Simulation summary

At the r2SCAN level, hexagonal GaPtMn shows an imaginary dielectric function ε$_2$ (interband only) at 0.5 eV of 46, an imaginary dielectric function ε$_2$ (interband only) at 0.75 eV of 19, an imaginary dielectric function ε$_2$ (interband only) at 1 eV of 13, an imaginary dielectric function ε$_2$ (interband only) at 1.25 eV of 11, an imaginary dielectric function ε$_2$ (interband only) at 1.5 eV of 13 and an imaginary dielectric function ε$_2$ (interband only) at 2 eV of 14. At the r2SCAN level, Ag$_4$Pt$_4$Pd in I4/mmm, #139 shows an atomic volume of 16.0 Å^3/atom. According to r2SCAN, scheelite-type WPbO$_4$ has an E$_{hull}$ of 0.0 meV per atom, an E$_{coh}$ of 5.78 eV/atom, a crystal density of 8.36 g/cm^3 and a ΔH$_f$ (incl. SOC) of -2.014 eV/atom. Experiment gives it a density of 8.2 g/cm³ (single crystal) and a formation enthalpy of -268.1 kcal/mol (stolzite). At the r2SCAN with HSE06 band edges level, substitutional fluorine on the oxygen site in CaAs$_2$O$_6$ in P$\bar{3}$1m, #162 (remark: further charges may be stable) shows a spectral width of the emission at room temperature (h⁺ capture, initial q = -1) of 0.78 eV. At the r2SCAN+rVV10 level, amorphous Si81Ca19 oxynitride with 38% N (remark: a learned potential made the glass; the cells have voids) shows a high-frequency dielectric constant of 2.98 and a zero-frequency dielectric constant of 8.04. At the r2SCAN level, BiNa$_3$O$_4$ in P2/c, #13 shows a number of 6s electrons per bismuth atom in filled states of 1.0, a centre of gravity of the occupied Bi 6s states with respect to the top of the valence band of -8.22 eV, a number of 6p electrons per bismuth atom in filled states of 1.2, a centre of gravity of the occupied Bi 6p states with respect to the top of the valence band of -3.33 eV, a number of 2p electrons per oxygen atom in filled states of 5.1 and a centre of gravity of the occupied O 2p states with respect to the top of the valence band of -1.27 eV. According to r2SCAN, RaNa$_2$SiS$_4$ in I$\bar{4}$2m, #121 has a crystal density of 3.494 g/cm^3, a mean NN distance of 2.442 Å, a length of lattice vector a of 7.076 Å, a lattice parameter c of 8.130 Å and an average Na-site bond length (4 nearest neighbors) of 2.737 Å. At the HSE06 level, Cl on O's site next to a vacancy of Zr in monoclinic ZrO2 in P21/c (remark: Cl_O–v_Zr can rearrange into a lower defect) shows a metastable (-/2-) CTL above the VBM of 2.39 eV, a metastable (-/2-) CTL below the CBM of 2.82 eV, a metastable (2-/3-) CTL above the VBM of 1.64 eV and a metastable (2-/3-) CTL below the CBM of 3.56 eV. At the LDA level, 1T-TiTe2 in P-3m1 (+1.5% shear strain between [1-100] and [11-20]) (remark: without LO-TO splitting) shows a maximum zone-center phonon frequency (no LO-TO splitting) of 278 cm⁻¹. At the r2SCAN+rVV10 level, amorphous Ge$_{29}$Si$_{30}$Se$_{22}$S$_{19}$ (remark: a learned potential made the glass; this method failed its lab check; its conductivities tend to be low) shows an Allen–Feldman thermal conductivity κ$_{AF}$ at room temperature of 0.240 W m⁻¹ K⁻¹ and a thermal diffusivity at room temperature of 0.165 mm²/s. At the r2SCAN+rVV10 level, fcc Co(111) grown on fcc Cu(111) shows a work of separation (WoS) of 4.17 J/m², a smallest cross-interface atomic separation of 2.52 Å and a contact potential difference V$_{CPD}$ of 0.169 eV. At the r2SCAN level, TaTi in P4/mmm, #123 shows an average net Bader charge per Ti atom of 0.71 e and an average net Bader charge per Ta atom of -0.71 e. According to r2SCAN+rVV10, the 119Sn Mössbauer spectrum of Fe2SnBr6Cl2 in P-3 has a chemical isomer shift of tin relative to SnO$_2$ or CaSnO$_3$ of 4.01 mm/s, a Sn Mössbauer ΔE$_Q$ of 0.05 mm/s, a principal component of the electric field gradient at the tin site of -0.57 ×10²¹ V/m² and an EFG asymmetry parameter η at the Sn site of 0.00. According to r2SCAN, AlZn$_2$Ag$_4$ in Cmmm, #65 has a reflectance at a wavelength of 450 nm of 64 %, a reflectance at a wavelength of 550 nm of 67 %, a reflectance at a wavelength of 633 nm of 66 % and a reflectance at a wavelength of 650 nm of 67 %. According to r2SCAN, VLiK$_2$O$_4$ in C2/m, #12 has a shear modulus of elasticity of 15.1 GPa, a Young's modulus of 40.3 GPa, a Poisson's ratio of 0.33, a crystal density of 2.76 g/cm^3, a K of 39.9 GPa and a universal elastic anisotropy (A$_U$) of 7.4. At the r2SCAN level, the (2 1 0) surface plane of CoMnP in Pnma, #62 shows a work function of 4.52 eV. According to r2SCAN, BaPF$_7$ in P$\bar{1}$, #2 has a principal component of the electric field gradient at the barium site of 13.5 ×10²¹ V/m², an EFG asymmetry parameter η at the Ba site of 0.90, a Ba quadrupolar coupling constant C$_Q$ (absolute value) of 76.9 MHz, a highest nuclear quadrupole resonance frequency of barium of 43.4 MHz, a principal component of the electric field gradient at the phosphorus site of -0.167 ×10²¹ V/m² and an EFG asymmetry parameter η at the P site of 0.34. According to LAK, KNaSnPbBr6 in R3 has a calculated E$_{gap}$ of 2.85 eV. At the r2SCAN+rVV10 level, In$_2$PtTe$_2$Se$_2$ in P3m1, #156 shows an enthalpy of formation of -0.54 eV/atom. At the r2SCAN with HSE06 band edges level, a missing oxygen atom in γ-BiB$_3$O$_6$ in P2$_1$/c, #14 (4e (0.19, 0.53, 0.32)) (remark: further charges may be stable) shows a (2+/0) CTL above the VBM of 3.67 eV and a (2+/0) CTL below the CBM of 1.26 eV. According to PBEsol, CoTe$_5$ in P2/m, #10 has a lowest q = 0 optical phonon frequency ν$_{opt}$ (minus sign if imaginary) of -63.40 cm⁻¹. At the r2SCAN+rVV10 level, C$_{12}$H$_{16}$N$_2$O$_5$ in P$\bar{1}$, #2 shows a calculated smallest direct gap of 3.22 eV. According to HSE06, YSeF in P$\bar{6}$m2, #187 has a calculated smallest direct gap of 2.31 eV, a calculated energy gap including spin-orbit interaction of 2.17 eV and a calculated direct band gap with SOC of 2.17 eV. At the r2SCAN+rVV10 level, Y6AsTe3Se2 in C2/m (remark: metallic, and in good metals electrons carry most of the heat) shows a B/G ratio of 1.84, a longitudinal wave velocity of 4.61 km/s, a v$_t$ of 2.59 km/s, an average sound velocity of 2.88 km/s, a θ$_{Debye}$ of 288 K and a κ$_{ph}$,min of 0.61 W m⁻¹ K⁻¹. According to r2SCAN, phosgenite (Pb$_2$CO$_3$Cl$_2$) has an average net Bader charge per Pb atom of 1.46 e, an average net Bader charge per C atom of 2.36 e, an average net Bader charge per O atom of -1.28 e and an average net Bader charge per Cl atom of -0.72 e. At the r2SCAN+rVV10 level, SnP$_2$Se$_6$ in R3, #146 (temp. 600 K) shows a cutoff frequency for 50% of the phonon heat transport of 32 cm⁻¹ and a cutoff frequency for 90% of the phonon heat transport of 79 cm⁻¹. At the HSE06 level, C$_{24}$H$_{23}$BrO$_3$ in P1, #1 shows a calculated E$_{gap}$ of 3.63 eV. According to r2SCAN+rVV10, Sc5HfSb6 in C2/m (remark: metallic, and in good metals electrons carry most of the heat) has a B/G ratio of 1.70, a longitudinal wave velocity of 4.69 km/s, a v$_t$ of 2.69 km/s, an average sound velocity of 2.99 km/s, a θ$_{Debye}$ of 305 K and a κ$_{ph}$,min of 0.66 W m⁻¹ K⁻¹. According to r2SCAN+rVV10, C$_{17}$H$_{13}$FO$_2$ in P$\bar{1}$, #2 has a calculated smallest direct gap of 2.72 eV. At the r2SCAN level, Rh$_2$NiNb in P4/mmm, #123 shows a C$_{abs}$/V of a small sphere in water (400–700 nm) of 6.3 μm²/μm³ and a C$_{abs}$/V of a small sphere in water (700–1350 nm) of 2.1 μm²/μm³. According to r2SCAN, CoSi$_4$ in I4/mmm, #139 has a number of 3d electrons per cobalt atom in filled states of 8.1, a mean energy of the filled cobalt 3d states measured from the Fermi level of -3.16 eV, a number of 3p electrons per silicon atom in filled states of 2.8 and a mean energy of the filled silicon 3p states measured from the Fermi level of -4.90 eV. At the r2SCAN level, Ge7SSe5Te in R3m (remark: doubtful: it relaxed to a cell whose proportions differ from the given one's by over 8%) shows an atomic volume of 24.0 Å^3/atom.